Computed values

DFT-LDA run on beta-cobalt metal finished: unit cell volume (4 atoms) = 40.69 Å³
r²SCAN+rVV10 run on Au4PCl [P-1] finished: unit cell volume = 954.7 Å³, number of atoms in the cell = 48
MACE-MPA-0 (machine-learned potential) run on barium iron tantalate [P4/mmm] finished: unit cell volume = 139.4 Å³, number of atoms in the cell = 10
GGA-PBEsol run on BaHfO6SrTi [F-43m] finished: unit cell volume = 527.3 Å³, number of formula units Z = 4, volume per atom = 13.18 Å³
r²SCAN run on InSe2Ta [P-6m2] finished: unit cell volume (Z = 1) = 92.40 Å³, volume per atom = 23.10 Å³
PET-OMAD-S (machine-learned potential) run on Au2InPd [I-4m2] finished: unit cell volume (8 atoms) = 135.7 Å³
r²SCAN run on beryllium aluminium oxide [Pmma] finished: unit cell volume (Z = 8) = 456.4 Å³
PET-OMat-S (machine-learned potential) run on CeGe2Mn2 [I4/mmm] finished: unit cell volume (Z = 2) = 173.2 Å³, volume per atom = 17.32 Å³
PET-OMat-S (machine-learned potential) run on ordered LaAs0.8Sb0.2 [I4/mmm] finished: unit cell volume = 616.6 Å³, number of atoms in the cell = 20
GGA-PBEsol run on BaSrBi2O6 [Cm] finished: unit cell volume (20 atoms) = 319.3 Å³
PET-MAD-S 1.6 (machine-learned potential) run on Fr2H3K [I4/mmm] finished: unit cell volume (Z = 2) = 366.4 Å³, volume per atom = 30.53 Å³
r²SCAN run on Ac2Ge2O7 [Fd-3m] finished: unit cell volume (Z = 8) = 1161 Å³, volume per atom = 13.19 Å³
PET-MAD-S 1.6+D3(BJ) (machine-learned potential) run on B2InN3 [P3m1] finished: unit cell volume = 104.6 Å³, number of atoms in the cell = 12
TM run on As2SiSr [I-42d] finished: unit cell volume = 393.9 Å³, number of atoms in the cell = 16
PET-OMat-S (machine-learned potential) run on Fe2CoPt3Ni2 [R3m] finished: unit cell volume (hexagonal axes, 24 atoms) = 317.1 Å³
r²SCAN+rVV10 run on BClH4Na2 [P-3m1] finished: unit cell volume = 191.5 Å³, number of formula units Z = 2
PET-OMAD-S (machine-learned potential) run on KNaPdSe2 [Cmc21] finished: unit cell volume = 492.3 Å³, number of atoms in the cell = 20
HSE run on Mg3Al4O9 [P-1] finished: unit cell volume = 597.1 Å³, number of formula units Z = 4, volume per atom = 9.330 Å³
CHGNet 0.3.0+D3(BJ) (machine-learned potential) run on 1T-HfSe2 [P-3m1] finished: unit cell volume (3 atoms) = 71.64 Å³, volume per atom = 23.88 Å³
PET-MAD-S 1.6 (machine-learned potential) run on AsGaInN [Pmc21] finished: unit cell volume = 149.7 Å³, number of atoms in the cell = 8
MACE-MPA-0 (machine-learned potential) run on CoFe6Pt [P4/mmm] finished: unit cell volume (Z = 1) = 99.50 Å³
r²SCAN run on Mg2O8Pt3 [R-3m] finished: unit cell volume (hexagonal axes) = 457.9 Å³, number of formula units Z = 3
rigid-ion Morse (force field) run on CaO6Zn5 [C222] finished: unit cell volume = 301.6 Å³, number of formula units Z = 2
HSE06+D3 run on AgCNO [P21/m] (remark: doubtful: it relaxed to a cell whose proportions differ from the given one's by over 8%) finished: unit cell volume (Z = 2) = 127.2 Å³
PET-OMAD-S (machine-learned potential) run on scandium sesquioxide [R-3m] finished: unit cell volume (hexagonal axes) = 291.4 Å³, number of formula units Z = 3
GGA-PBE run on HfGeO4 [I41/a] finished: unit cell volume = 256.0 Å³, number of formula units Z = 4
r²SCAN run on Ca2ZnHfO5 [Pnma] finished: unit cell volume = 479.5 Å³, number of formula units Z = 4
PET-MAD-S 1.6 (machine-learned potential) run on Pd2SiGe5P4 [P1] finished: unit cell volume = 222.3 Å³, number of formula units Z = 1, volume per atom = 18.52 Å³
r²SCAN run on CaO3 [Aea2] finished: unit cell volume = 194.2 Å³, number of atoms in the cell = 16
GGA-PBEsol run on Al2GaInN4 [C2/m] finished: unit cell volume = 154.9 Å³, number of formula units Z = 2
GGA-PBE run on Cl3RbV [P63/mmc] finished: unit cell volume (Z = 2) = 267.4 Å³
r²SCAN+rVV10 run on Ag2GeSe4Sr [I222] finished: unit cell volume = 401.8 Å³, number of formula units Z = 2